Calculated properties

| Compound | Space group | Case | Functional | Remark | Result |
|---|---|---|---|---|---|
| SeAsPO6F2 | P3 | - | rVV10 | - | compression modulus 29 GPa |
| Rb2Mn3Se4 | Ibam | - | r2SCAN+rVV10 | - | CBM effective mass 4.20 m_e |
| cubic yttrium oxide | - | pair made of calcium replacing yttrium and germanium replacing yttrium | r2SCAN | some electrons of Ca_Y–Ge_Y(-4) may be the host's own; some electrons of Ge_Y(-3) may be the host's own | binding energy for (Ca_Y-Ge_Y) (q = -4) from Ca_Y (q = -1) + Ge_Y (q = -3) (isolated defects minus complex) -0.61 eV |
| orthorhombic MgCd4SeTe4 | Imm2 | - | r2SCAN | - | lowest optical-branch frequency at the BZ center (negative for an imaginary mode) 30.34 cm-1 |
| trigonal YSiTe3 | P-31m | isolated sheet, layer count 2 | MACE-MPA-0+D3(BJ) (machine-learned potential) | - | cleavage energy Ecl 0.40 J/m^2 |
| monoclinic Na2LaPuSe4 | P2/m | - | r2SCAN+rVV10 | - | energy above the convex hull 2 meV/atom; E_coh 4.51 eV atom⁻¹; ρ 5.68 g/cm3; ΔHf (incl. SOC) -1.875 eV atom⁻¹ |
| Na3Pd3Cd2 | P-62m | - | r2SCAN | - | visible light transmittance of a 10 nm film 35 %; width of the hyperbolic frequency range 0.00 eV; average interband ε₂ between 800 and 2500 nm 26 |
| monoclinic Rb3Cu2ZnF9 | C2 | - | r2SCAN+U | - | net spin moment 0.00 μB per atom |